Simulation summary

PBEsol+DMFT run on HfZrTi2Cr2Ru2 (space group P-4m2) finished: electronic specific-heat coefficient γ = 53.504 mJ/(mol K²)
r2SCAN run on CoGaV3Se8 (space group R3m) finished: entropy of lattice vibrations at 50 K = 38 J/(mol K), entropy of lattice vibrations at 100 K = 134 J/(mol K), entropy of lattice vibrations at 200 K = 303 J/(mol K), entropy of lattice vibrations at 298 K = 420 J/(mol K), entropy of lattice vibrations at 600 K = 638 J/(mol K), entropy of lattice vibrations at 1000 K = 802 J/(mol K)
r²SCAN+rVV10 run on RhSnTe4 (space group C2/m) finished: E_above_hull = 50 meV/atom, cohesive energy = 3.52 eV/atom, DOS at EF = 0.47 per eV per atom, γ_band = 6.72 mJ/(mol K²), volumetric mass density = 7.20 g/cm3, E_form (SOC) = -0.303 eV/atom
r2SCAN run on Sc2Rh3In2 (space group R-3m) finished: E_above_hull = 67 meV/atom, cohesive energy = 4.98 eV/atom, DOS at EF = 0.47 per eV per atom, γ_band = 7.70 mJ/(mol K²), volumetric mass density = 8.17 g/cm3
r2SCAN run on Hf3As (space group C2/c) finished: E_above_hull = 0.0 meV/atom, cohesive energy = 6.21 eV/atom, DOS at EF = 0.50 per eV per atom, γ_band = 4.72 mJ/(mol K²), volumetric mass density = 12.71 g/cm3, E_form (SOC) = -0.721 eV/atom
r2SCAN run on Ca2Rh2Zn15 (space group R-3m) finished: E_above_hull = 41 meV/atom, cohesive energy = 2.23 eV/atom, DOS at EF = 0.39 per eV per atom, γ_band = 17.3 mJ/(mol K²), volumetric mass density = 7.09 g/cm3
r2SCAN run on Y3Mg3PdCuAl (space group P-6) finished: E_above_hull = 15 meV/atom, cohesive energy = 3.65 eV/atom, DOS at EF = 0.82 per eV per atom, γ_band = 17.28 mJ/(mol K²), volumetric mass density = 4.44 g/cm3
r2SCAN run on LaMn2C2 (space group Fddd) finished: E_above_hull = 93 meV/atom, cohesive energy = 5.28 eV/atom, DOS at EF = 0.52 per eV per atom, γ_band = 6.10 mJ/(mol K²), volumetric mass density = 6.94 g/cm3
r2SCAN run on ScZrFe2 (space group Fm-3m) finished: E_above_hull = 205 meV/atom, cohesive energy = 4.72 eV/atom, DOS at EF = 1.12 per eV per atom, γ_band = 10.56 mJ/(mol K²), volumetric mass density = 6.28 g/cm3
r²SCAN, harmonic, at constant volume run on Pd8Te (space group I4/mmm) finished: CV(298 K) from r2SCAN harmonic phonons = 216.9 J/(mol K)
PBEsol+DMFT run on Hf3Ti3Al2 (space group Pmm2) finished: electronic specific-heat coefficient γ = 18.344 mJ/(mol K²)
r2SCAN run on Ag-doped NiIn (Ag on 1/12 Ni sites) finished: volume change relative to the constituent elements = -6.54 %, heat of formation (ΔH_form) = -0.1925 eV/atom, formation energy relative to competing phases = 0.0208 eV/atom